Computed values

Mo2SnC [P-6m2] | BLYP | volume of the unit cell: 62.03 Å³ | number of formula units Z: 1
NbMoCu6 [P4/mmm] | DFT (PBEsol) | unit cell volume: 101.4 Å³ | number of formula units Z: 1
Sm6Ni16Si7 [Fm-3m] | DFT (r2SCAN) | cell volume: 1645 Å³ | number of formula units Z: 4
FeSi-type RuSi [P213] | MACE-MPA-0 (machine-learned potential) | volume of the conventional unit cell: 105.3 Å³ | number of atoms in the cell: 8
Ga4N3As [P3m1] | DFT (PBEsol) | cell volume (8 atoms): 109.9 Å³ | volume per atom: 13.74 Å³
SmTeBr [Pnma] | DFT (r2SCAN) | cell volume: 342.4 Å³ | number of atoms in the cell: 12 | volume per atom: 28.53 Å³
CeZrN2Se [P3m1] | DFT (r2SCAN) | cell volume V (5 atoms): 84.95 Å³ | volume per atom: 16.99 Å³
AgPd2AuSb2 [P3m1] | DFT (PBEsol) | unit-cell volume (6 atoms): 109.0 Å³
CdPbP2 [I-42d] | MS-PBEl | cell volume V (16 atoms): 440.5 Å³ | volume per atom: 27.53 Å³
Ga2SeS [R3m] | rev-vdW-DF2 | unit-cell volume (hexagonal axes): 279.2 Å³ | number of formula units Z: 3
stannous sulfide (SnS) [R-3m] | r2SCAN+rVV10 | conventional cell volume (hexagonal axes): 313.9 Å³ | number of atoms in the cell: 12
LiPt3 [Pm-3m] | DFT (PBEsol) | unit cell volume: 56.04 Å³ | number of atoms in the cell: 4
m-zirconium oxide | DFT (PBEsol) | cell volume: 139.8 Å³ | number of atoms in the cell: 12
AgCu2Ge [Fm-3m] | PET-OMat-S (machine-learned potential) | cell volume: 234.1 Å³ | number of formula units Z: 4 | volume per atom: 14.63 Å³
ordered WS1.25Se0.75 [Pm] | PET-OMAD-S+D3(BJ) (machine-learned potential) | volume of the unit cell (12 atoms): 208.6 Å³ | volume per atom: 17.39 Å³
La3ZnCrS7 [P63] | DFT (r2SCAN) | unit cell volume: 556.6 Å³ | number of atoms in the cell: 24
Cd2Zr3O8 [C2/m] | DFT (PBEsol) | volume of the conventional unit cell: 364.0 Å³ | number of atoms in the cell: 26
Sn2SiF8 [C2] | rev-vdW-DF2 | unit cell volume: 312.6 Å³ | number of atoms in the cell: 22
YScPdCu [P4/nmm] | DFT (PBEsol) | unit cell volume: 149.5 Å³ | number of atoms in the cell: 8
Sc3GaO4 [P-3] | DFT (r2SCAN) | unit cell volume: 923.0 Å³ | number of formula units Z: 9 | volume per atom: 12.82 Å³
Cd4Zn6SeS3Te6 [Cm] | Stillinger-Weber (force field) | unit cell volume: 1083 Å³ | number of atoms in the cell: 40 | volume per atom: 27.08 Å³
digold trioxide (Au2O3) [Fdd2] | DFT (r2SCAN) | unit cell volume: 530.0 Å³ | number of atoms in the cell: 40 | volume per atom: 13.25 Å³
Ba4Bi3Po5 [P-3m1] | r2SCAN+rVV10 | cell volume: 501.4 Å³ | number of formula units Z: 1
Zr3C2N [I4/mmm] | optB88-vdW | unit cell volume: 153.9 Å³ | number of atoms in the cell: 12 | volume per atom: 12.82 Å³